- HfTiMn4 in R3m, (02-21) surface: DFT (r2SCAN) surface energy 2.0 J/m²
- HfO2 in C2/m, no. 12, (50-1) surface plane: DFT (r2SCAN) surface energy 1.2 J/m²
- MgCrSe2 in P4/mmm, no. 123: hybrid DFT (HSE06) theoretical band gap 0.0 eV
- CdHfAs2 in R-3m, no. 166: DFT (LDA) density of states within about 0.2 eV of the Fermi level 0.294 states/eV per atom, mean Fermi velocity 5.423 10⁵ m/s
- IrSbTe in P2_1/c, no. 14: revTPSS energy of formation -0.4 eV per atom
- Na2MgC2O6 in R-3m: DFT (PBEsol) mean electron mass 0.85 electron masses
- FrRb2TaTe4 in I-42m, no. 121: hybrid DFT (HSE06) mean electron mass 0.78 electron masses
- LaYAuGa in F-43m, no. 216: DFT (r2SCAN) theoretical band gap with spin-orbit coupling 0.00 eV
- K2MoO3S in P-1, no. 2, P_{S}, 1 out of 4: hybrid DFT (HSE06) theoretical widest gap near the Fermi level 1.595 eV, theoretical gap between filled and empty levels 1.556 eV, net spin moment of the cell 1 μB, largest spin moment on one atom 0.441 μB
- CsVOF3 in Pbam, no. 55, evaluated at temperature T = 300 K: r²SCAN+U cubic forces at classical thermal displacements percent of harmonic 19
- LiHCO3 in P2_1, no. 4: hybrid DFT (HSE06) theoretical band gap 7.9 eV
- MgHgS2 in P3m1, no. 156: DFT (r2SCAN) electron density of states mass 0.16 m_e, effective density of conduction states at 300 K 1.6e+18 per cm³, distance to the next conduction band 2.54 eV, hole mass 1.0 m_e, hole density of states mass 2.1 m_e, effective density of valence states at 300 K 7.4e+19 per cm³
- Ba3La7Cr7Ti3O30 in P1, no. 1: r²SCAN+U mean electron mass 3.00 electron masses
- NiCu3Au2 in Cmmm: DFT (r2SCAN) mean Bader basin volume (Ni) 11.8 Å³, mean Bader basin volume (Cu) 11.0 Å³, mean Bader basin volume (Au) 17.6 Å³
- SrZr3N4 in R-3m, (01-15) surface: DFT (r2SCAN) surface energy 1.4 J/m²
- Ta4Rh in I4/m, no. 87: DFT (r2SCAN) nearest neighbours (Ta–Rh) 2.80 Å